Simulation summary

DFT-r2SCAN predicts that W8Ti(310) surface (No. 139) has a γ_surf of 3.96 J m-2.
DFT-r2SCAN predicts that ScGaGe2 (I4/mmm) has a Ga NQCC (absolute value) of 33.6 MHz, a highest nuclear quadrupole resonance frequency of gallium of 16.8 MHz, a principal EFG component Vzz at the Ge site of -7.03 ×10²¹ V/m², a η of the EFG at Ge of 0.00, a Ge NQCC (absolute value) of 33.3 MHz and a highest nuclear quadrupole resonance frequency of germanium of 5.55 MHz.
DFT-r2SCAN predicts that SrGeV2O8 (No. 147) has a unit-cell edge length a of 5.259 Å, a length of lattice vector c of 6.815 Å, a crystallographic density Dx of 3.969 g cm⁻³ and a mean nearest-neighbour distance of 1.797 Å.
DFT-PBEsol predicts that Al4HgAs4S (No. 160) has an E_form of -0.42 eV/atom.
r2SCAN+rVV10 gives C16H11BrO2 (No. 2) a C11 of 19.6 GPa, a C12 of 9.0 GPa, a C13 of 9.3 GPa, a C22 of 25.1 GPa, a C23 of 8.4 GPa and a C33 of 26.1 GPa.
HSE06, as a correction to r2SCAN+rVV10 gives CuAu-I Ga0.5Al0.5As(100) surface a surface IP (HSE06) of 5.54 eV and a surface hybrid-functional (HSE06) electron affinity at the most stable facet of 3.67 eV.
r2SCAN+rVV10 gives InSmBa2Se5(010) surface (No. 36) (Se termination above InSe, from the bulk band edges) (remark: 4f levels left out) a surface IP of 6.06 eV.
r2SCAN+rVV10 with HSE06 band edges predicts that Ni_Al in AlSr2GeP (No. 11) has a number of unpaired electrons (q = +1) of 0.00, a number of unpaired electrons (q = 0) of 1 and a number of unpaired electrons (q = -1) of 2.
DFT-r2SCAN predicts that PdSn3 on SiGe (110) has a specific interface energy γi of 0.63 J m-2.
DFT-r2SCAN predicts that GaInHgTe4 (No. 82) has a C13 of 21.19 GPa, a C33 of 41.75 GPa, a C44 of 21.28 GPa, a VRH Poisson's ratio of 0.259, a polycrystalline longitudinal elastic wave velocity vl of 2.839 km/s and a transverse wave speed cT in a polycrystalline solid of 1.620 km/s.
DFT-r2SCAN gives Cu8P (No. 139) a shear modulus of 48.7 GPa, an elastic modulus of 132 GPa, a Poisson ratio of 0.36, a crystallographic density Dx of 8.60 g cm⁻³, a B of 158 GPa and an A^U of 1.4.
r2SCAN+rVV10 shifted to the HSE06 gap predicts that IrBr2Cl6 (No. 15) has a 589 nm refractive index along an indicatrix axis inclined at 4° to a of 1.87, a RI at 589 nm (along b) of 2.46 and a refractive index at 589 nm for light polarized nearly perpendicular to the ab plane of 2.64.